| compound | case | functional | remark | effective electron–electron correlation energy U (charge state +1) [eV] |
|---|---|---|---|---|
| amorphous aluminum-magnesium-oxygen (28.6 at.% Al, 14.3 at.% Mg and 57.1 at.% O) | holes trapped by the film itself, mean over sites | HSE06 | this method failed its lab check; a learned potential made the glass | -0.11 |